Calculated properties

compound & symmetry & system & theory & result \\
\hline
orthorhombic In$_2$CaS$_4$ & No. 66 & Ni substitutional on In, in the growth that favours it most & r²SCAN with HSE06 band edges & ΔE$_f$(q = -3) with the Fermi energy at the VBM 8.71 eV \\
monoclinic AgAcCaTe$_3$ & No. 11 & F substitutional on Te, site 2e at 0.57 0.25 0.34, in the growth that favours it most & r²SCAN+rVV10 with HSE06 band edges & ΔE$_f$(q = +1) with the Fermi energy at the VBM 1.10 eV; ΔE$_f$(q = 0) with the Fermi energy at the VBM 2.55 eV \\
hexagonal WSeS & No. 187 & vacancy on the Se sublattice, in the growth that favours it most & r²SCAN+rVV10 with HSE06 band edges & ΔE$_f$(q = 0) with the Fermi energy at the VBM 1.84 eV; ΔE$_f$(q = -1) with the Fermi energy at the VBM 3.29 eV; ΔE$_f$(q = -2) with the Fermi energy at the VBM 5.07 eV \\
trigonal Mg$_2$SrSb$_2$ & No. 164 & Sr antisite on the Mg site, in the growth that favours it most & r²SCAN+rVV10 with HSE06 band edges & ΔE$_f$(q = 0) with the Fermi energy at the VBM 0.95 eV \\